DFT results

| compound | symmetry | functional | distance from the holes' edge to the other spin's [eV] |
|---|---|---|---|
| copper antimony disulfide | Pnma, no. 62 | a calculation of effective masses (r2SCAN on HSE06+D3's structure, without spin-orbit coupling) | 0.00 |